First-principles data

Within MACE-MPA-0 (machine-learned potential), Al2GaYO6 [Cm] is found to have a cell volume V of 232.3 Å³ and a number of atoms in the cell of 20.

Within DFT (r2SCAN), GaCo4CuSe8 [F-43m] is found to have a cell volume V (Z = 4) of 1023 Å³.

SnCo2O5 [C2/c] was studied in PBE+U, where its cell volume V (32 atoms) equals 359.7 Å³.

Within DFT (r2SCAN), CeRhZn2 [Cmcm] is found to have a cell volume V (16 atoms) of 295.8 Å³.

Within DFT (r2SCAN), HfBaS3 [Pnma] is found to have a cell volume V (Z = 4) of 493.0 Å³.

Within DFT (r2SCAN), SnMn3 [P63/mmc] (remark: doubtful) is found to have a cell volume V (Z = 2) of 132.6 Å³.

Within r2SCAN+rVV10, AgAu2TaTe4 [P-42m] is found to have a cell volume V of 244.6 Å³ and a number of atoms in the cell of 8.

HfOS [P213] was studied in MACE-MPA-0 (machine-learned potential), where its cell volume V (Z = 4) equals 183.5 Å³ and its volume per atom equals 15.29 Å³.

Mg4TeSeS2 [Cm] was studied in SevenNet-l3i5 (machine-learned potential), where its cell volume V (16 atoms) equals 425.3 Å³.

Within DFT (r2SCAN), Nb15MoO41 [C2] is found to have a cell volume V of 1591 Å³ and a number of formula units Z of 2.

Within DFT-PBEsol, WMoRhAg [Pmmm] is found to have a cell volume V (4 atoms) of 59.95 Å³.

SnSbSe [Pmn21] was studied in BEEF-vdW, where its cell volume V equals 197.6 Å³ and its number of formula units Z equals 2.

Hg2OS [I-42d] was studied in PET-MAD-S 1.6 (machine-learned potential), where its cell volume V (16 atoms) equals 343.0 Å³ and its volume per atom equals 21.44 Å³.

Within PET-OMAD-S (machine-learned potential), GaInY2O6 [R3] is found to have a cell volume V (hexagonal axes) of 381.5 Å³, a number of formula units Z of 3 and a volume per atom of 12.72 Å³.

Within PET-MAD-S 1.6 (machine-learned potential), Mo5Ti3 [Cmmm] is found to have a cell volume V of 253.2 Å³ and a number of atoms in the cell of 16.

RuCoGeSi [P21] was studied in PET-OMat-S (machine-learned potential), where its cell volume V equals 103.4 Å³ and its number of atoms in the cell equals 8.

ZrGe3O8 [P2/m] was studied in rigid-ion Morse (force field), where its cell volume V (Z = 1) equals 122.6 Å³.

Mo2NbZr3N6 [Cm] was studied in PET-MAD-S 1.6 (machine-learned potential), where its cell volume V (24 atoms) equals 275.3 Å³.

Ti2WCu [Fm-3m] was studied in hybrid DFT (HSE06), where its cell volume V equals 239.7 Å³ and its number of atoms in the cell equals 16.

Within MACE-MPA-0 (machine-learned potential), GaRu3NiY4 [Cm] is found to have a cell volume V of 374.5 Å³ and a number of formula units Z of 2.

Al2Ga2Zn4CaLi [C222] was studied in DFT (LDA), where its cell volume V equals 345.8 Å³, its number of atoms in the cell equals 20 and its volume per atom equals 17.29 Å³.

Ga5CuMg4 [I4] was studied in DFT (r2SCAN), where its cell volume V (20 atoms) equals 383.2 Å³.

HfNbTi2O8 [Cm] was studied in DFT (r2SCAN), where its cell volume V (24 atoms) equals 313.5 Å³ and its volume per atom equals 13.06 Å³.

K3PCl6 [Fm-3m] was studied in DFT (LDA), where its cell volume V equals 1079 Å³, its number of atoms in the cell equals 40 and its volume per atom equals 26.98 Å³.

SbTeSe [P-1] was studied in DFT-PBEsol, where its cell volume V equals 172.5 Å³ and its number of atoms in the cell equals 6.

Within DFT-PBEsol, Ni2Pt3MnFe2 [Cmmm] is found to have a cell volume V (Z = 2) of 205.3 Å³.

Within DFT-PBEsol, In2SnBr2I4 [C2/m] is found to have a cell volume V of 643.4 Å³, a number of formula units Z of 2 and a volume per atom of 35.75 Å³.

Within PET-OMat (a learned potential that was trained on PBE), at its own relaxed structure and not DFT's, cubic GaSb is found to have a cell volume V of 240.1 Å³ and a number of formula units Z of 4.

SnHf3O8 [C2/m] was studied in SevenNet-l3i5 (machine-learned potential), where its cell volume V equals 305.0 Å³, its number of formula units Z equals 2 and its volume per atom equals 12.71 Å³.

Within DFT (r2SCAN), ZnPbS2 [R-3m] is found to have a cell volume V (hexagonal axes, Z = 3) of 251.9 Å³.

K3GaF6 [I4/m] was studied in DFT-PBEsol, where its cell volume V equals 322.3 Å³ and its number of atoms in the cell equals 20.

Within DFT (r2SCAN), rock-salt ZrC [Fm-3m] is found to have a cell volume V (8 atoms) of 104.6 Å³.